HSE06 predicts that N_i–Ge_Al in 2H-AlN (remark: the host may rearrange around Ge_Al–N_i(-4); Ge_Al–N_i(-4) may not be converged; shallow levels aren't counted) has a lowest charge at which the defect is stable of -4 e.

HSE06 gives Hf_Zr–Ca_Zr in m-ZrO2 (remark: shallow levels aren't counted) a lowest charge at which the defect is stable of -2 e.

HSE06 predicts that the Vac_Al defect in theta-Al2O3 (remark: v_Al(-3) may not be converged; shallow levels aren't counted) has a lowest charge at which the defect is stable of -3 e.

HSE06 predicts that C_O–Be_Ga in beta-Ga2O3 (remark: shallow levels aren't counted) has a lowest charge at which the defect is stable of -2 e.